Simulation summary

r2SCAN run on AgScSe2 (P212121) finished: hole polaron coupling constant (Froehlich alpha) = 1.01, binding energy of the hole polaron = 31 meV, effective mass of the hole polaron = 0.75 mₑ, average ħω_LO = 30 meV
r²SCAN+U run on Cs3F7Ni (P4/mbm, tetragonal) finished: hole polaron coupling constant (Froehlich alpha) = 15.4, average ħω_LO = 22 meV